Computed values

Crystal  Space group  Case  Method  Remark  Result
NiGeN₂  #194  -  HSE  -  lowest optical phonon at the zone centre (negative if imaginary) 63.88 cm⁻¹
SnBiBS₄  #4  -  r²SCAN + spin-orbit coupling  -  undoped Seebeck coefficient (best conducting, 900 K) 679 μV/K; undoped Seebeck coefficient (second, 900 K) -336 μV/K; undoped Seebeck coefficient (third, 900 K) -372 μV/K
Sc2ReB3  Cmcm  -  r²SCAN  -  volume 11.5 Å³/atom
CrTeI  #156  -  r²SCAN+rVV10  the magnetic order is undecided  largest atomic moment 3.20 μB; magnetisation 0.39 T; lead of parallel spins over the best other order -0.3 meV per magnetic atom
Sr₁₀N₄SeS₃  #1  -3% biaxial strain in the (010) plane  PET-OMAD-S (machine-learned potential)  -  volume 23.7 Å³/atom
Mo₂Nb₂Ba₃O₁₂  #43  double counting: following, bands: r2scan, kelvin: 600  r²SCAN+DMFT at 600 K  -  magnetic ions' share of the states at the poorer edge of the gap by DMFT, taken as 0 if there is no gap or a wide band sets it 0.00 %
Fe₅B₂Si  #140  Ag at the Si position (AgSi), 1 in 4  HSE  doubtful: it includes the strain energy of another functional's geometry  substitution energy 3.02 eV
InAg₂Y₂  #127  -  r²SCAN  -  permittivity at 633 nm (ε1) -3.8; permittivity at 633 nm (ε2) 15